- Fe3Ca3As5P [P-1, #2]: DFT (r2SCAN) cell volume V 474.0 Å³, number of formula units Z 2
- Mn3O2F2 [C2/m, #12]: DFT (r2SCAN) unit cell volume (Z = 2) 179.6 Å³
- VNbO4 [F222, #22]: SevenNet-l3i5 (machine-learned potential) cell volume V (24 atoms) 309.6 Å³, volume per atom 12.90 Å³
- LuCsSe2 [R-3m, #166]: SevenNet-l3i5 (machine-learned potential) volume of the conventional unit cell (hexagonal axes, Z = 3) 382.4 Å³
- baddeleyite-type titanium dioxide [P21/c, #14]: DFT (PBEsol) unit cell volume 114.5 Å³, number of atoms in the cell 12
- Zn6S3SeTe2 [P3m1, #156]: Stillinger-Weber (force field) cell volume V (12 atoms) 279.4 Å³
- LiBTe2 [R3m, #160]: DFT (r2SCAN) unit cell volume (hexagonal axes, Z = 3) 283.4 Å³
- HgCd2ZnSe4 [Cm, #8]: LDA+U volume of the unit cell (16 atoms) 412.6 Å³
- BiRuFe2O6 [R3]: DFT (PBE) volume of the conventional unit cell (hexagonal axes, 30 atoms) 355.3 Å³
- In2PSb [P-3m1, #164]: DFT (r2SCAN) unit cell volume 292.6 Å³, number of atoms in the cell 12
- Sr2CuP2O8 [C2/m, #12]: r²SCAN+U volume of the conventional unit cell 369.7 Å³, number of formula units Z 2, volume per atom 14.22 Å³
- Sc2PdGa3 [P63/mmc]: PET-OMat-S (machine-learned potential) unit cell volume 209.5 Å³, number of formula units Z 2
- Ga2PAs [P3m1, #156]: DFT-LDA unit cell volume (4 atoms) 84.60 Å³
- BaFe2O4 [C2]: r²SCAN+U unit cell volume (Z = 4) 460.3 Å³, volume per atom 16.44 Å³
- Nb4Ta2O15 [Cm, #8]: DFT (r2SCAN) unit cell volume (Z = 2) 540.7 Å³, volume per atom 12.87 Å³
- Al4Nb2Hf [I4/mmm, #139]: BEEF-vdW unit cell volume (Z = 2) 245.6 Å³
- V5B2Te [I4/mcm, #140]: DFT (r2SCAN) cell volume V 391.4 Å³, number of atoms in the cell 32, volume per atom 12.23 Å³
- HgCd3Se4 [Amm2, #38]: Stillinger-Weber (force field) unit cell volume (16 atoms) 444.8 Å³
- SnZnCu2S3Se [Cc, #9]: MACE-MPA-0 (machine-learned potential) volume of the unit cell (Z = 4) 679.5 Å³, volume per atom 21.23 Å³
- AuLa [P63/mmc, #194]: DFT-LDA (remark: doubtful: it relaxed to a cell whose proportions differ from the given one's by over 8%) unit-cell volume 112.7 Å³, number of formula units Z 2
- Cu3NiTi4 [Pmm2, #25]: PET-OMat-S (machine-learned potential) volume of the unit cell 113.0 Å³, number of atoms in the cell 8, volume per atom 14.13 Å³
- A15 IrV3: PET-OMATPES (a learned potential that was trained on r²SCAN), at its own relaxed structure and not DFT's volume of the conventional unit cell 107.8 Å³, number of atoms in the cell 8, volume per atom 13.48 Å³
- Bi4Rh7S4 [C2/m, #12]: r²SCAN+rVV10 volume of the conventional unit cell (30 atoms) 569.7 Å³
- Ti6O [Cmmm]: revTPSS unit cell volume 206.7 Å³, number of atoms in the cell 14, volume per atom 14.77 Å³